First-principles data

Task: estimate the r2SCAN+rVV10 with HSE06 band edges result for P63/mmc Mg(0001) on C2/m CuNbO3(021) (remark: this method failed a lab check: a barrier's change between two metals on one substrate).
Answer: barrier height ΦBn 0.229 eV and barrier height ΦBp 2.01 eV

Q: What does r2SCAN give for orthorhombic Sc6Pt2Ga (space group No. 71)?
A: The Im ε_inter at ħω = 0.5 eV is 65, the Im ε_inter at ħω = 0.75 eV is 41, the Im ε_inter at ħω = 1 eV is 37, the Im ε_inter at ħω = 1.25 eV is 33, the Im ε_inter at ħω = 1.5 eV is 27 and the Im ε_inter at ħω = 2 eV is 18.

Q: What does r2SCAN give for a substitutional Sr impurity at the Ba site in tetragonal ordered BaMg0.5Zn1.5Si2 (space group No. 115) (1 in 8)?
A: The cell length a is 4.432 angstrom, the c is 10.79 angstrom, the mean dopant-site bond length (CN = 16) is 3.401 angstrom and the relative change in volume per atom is -0.838 %.

Task: estimate the r2SCAN+rVV10 result for monoclinic Pb2ZrO5 (space group No. 14).
Answer: mass density 8.21 g/cm3, E_compound − E_competing phases 64 meV per atom and cohesion energy 5.39 eV per atom

Q: What does r2SCAN give for orthorhombic Ti4Fe2As3 (space group No. 38)?
A: The shear elastic modulus is 86 GPa and the E-modulus is 216 GPa.

Task: estimate the r2SCAN result for cubic CuNi4InSe8 (space group No. 216).
Answer: Cu-site Vzz 0.00 ×10²¹ V/m², Ni-site Vzz -1.22 ×10²¹ V/m², η of the EFG at Ni 0.00, magnitude of e²qQ/h at the Ni site 4.77 MHz, highest zero-field quadrupole resonance frequency of the Ni nuclei 2.38 MHz and In-site Vzz 0.00 ×10²¹ V/m²

Q: What does HSE06 give for AlB2-type magnesium diboride?
A: The density of electronic states g(E) within roughly 0.4 eV on either side of the Fermi level is 0.183 states/eV per atom.

Task: estimate the r2SCAN result for orthorhombic Fe2Rh3Pt2 (space group No. 65).
Answer: bare plasma frequency ωpl 5.54 eV, root mean square (RMS) electron velocity on the Fermi surface 4.21 ×10⁵ m/s, λ × ρ0 7.71 ×10⁻¹⁶ Ω m², lowest plasma frequency ωp 2.38 eV, maximum plasma energy ħω_p 6.67 eV and figure of merit ρλ along the optimal transport axis 5.57 ×10⁻¹⁶ Ω m²

Q: What does r2SCAN+rVV10 give for monoclinic Cs2CeP2S7 (space group No. 5)?
A: The P–S nearest-neighbor distance is 2.01 angstrom, the Ce–S nearest-neighbor distance is 2.90 angstrom and the Cs–S nearest-neighbor distance is 3.40 angstrom.

Q: What does RPBE give for InP (indium monophosphide)?
A: The high-frequency dielectric constant is 11.8.
In experiments on it, the electronic permittivity is 9.61 (zincblende, from oscillator fit, infrared reflectance).

Task: estimate the r2SCAN result for BaSr2Mg2 (space group P4/mbm).
Answer: Ba 5p PDOS per atom integrated over occupied states 6.0 and normalized first moment of the occupied Ba 5p projected density of states about EF -14.56 eV

Q: What does r2SCAN give for the (100) tetragonal AuGaTe2 surface (space group No. 122) (remark: perhaps lowered by a distortion)?
A: The surface energy σ is 0.22 J m⁻².

Task: estimate the r2SCAN result for triclinic ordered In2.5Ga0.5NPAs (space group No. 1).
Answer: mass density 5.641 g/cm3, mean NN distance 2.265 angstrom, cell length a 6.756 angstrom, b lattice parameter 6.761 angstrom, c 6.901 angstrom and average Ga nearest-neighbor distance 2.051 angstrom

Task: estimate the r2SCAN+rVV10 result for C5H2Br2S3 (space group P21/c).
Answer: avg. Bader vol. (C) 9.7 Å^3, avg. Bader vol. (H) 6.5 Å^3, avg. Bader vol. (S) 26.0 Å^3 and avg. Bader vol. (Br) 33.9 Å^3

Task: estimate the r2SCAN result for tetragonal Ca2NiPd3Ge4 (space group No. 115).
Answer: Im ε_inter at ħω = 3 eV 5.3 and Im ε_inter at ħω = 5 eV 6.5

Task: estimate the r2SCAN+U result for rhombohedral ZnMnTi2O6 (space group No. 146).
Answer: elastic constant C11 332 GPa, elastic constant C12 164 GPa, elastic constant C13 108 GPa, elastic constant C33 252 GPa, elastic constant C44 46.6 GPa and elastic constant C14 18.1 GPa

Q: What does r2SCAN give for the 193Ir Mössbauer spectrum of MnGaIrO6 (space group C2/c)?
A: The Ir isomer shift relative to Ir metal is 0.50 mm/s.

Task: estimate the r2SCAN result for orthorhombic ScWB2 (space group No. 38) (remark: doubtful).
Answer: average band velocity magnitude at EF 5.078 10⁵ m/s

Task: estimate the r2SCAN result for a random alloy of Ga0.933B0.067N (space group No. 186).
Answer: ΔH_mix 60.3 meV per atom, regular solution parameter Ω 1.939 eV per shared site, mass density 6.06 g/cm3 and unit-cell volume increase over the Vegard value 0.1 %

Task: estimate the r2SCAN result for tetragonal Ti3Au2Al (space group No. 123).
Answer: density of states at the Fermi level 0.56 per eV per atom

Q: What does HSE06 give for a substitutional N impurity at the O site in monoclinic Sr2GeO4 (strontium orthogermanate) (space group No. 14) (site 4e at 0.28 0.52 0.06)?
A: The PL FWHM (300 K, hole capture, initial charge -1) is 0.68 eV.

Task: estimate the r2SCAN+rVV10 result for BaIn2Se4 (space group Cccm).
Answer: Ba 5p PDOS per atom integrated over occupied states 6.0, centre of gravity of the occupied Ba 5p states with respect to the top of the valence band -12.09 eV, In 5s PDOS per atom integrated over occupied states 1.0, centre of gravity of the occupied In 5s states with respect to the top of the valence band -5.37 eV, In 5p PDOS per atom integrated over occupied states 1.6 and Se 4p PDOS per atom integrated over occupied states 4.8

Q: What does r2SCAN give for cubic Sr4Pb4FeAl3V4O24 (space group No. 215)?
A: The formation energy per atom is -2.54 eV per atom.

Q: What does r2SCAN give for the (21-31) rhombohedral Y2Rh3Ge surface (space group No. 166)?
A: The surface energy σ is 1.67 J m⁻².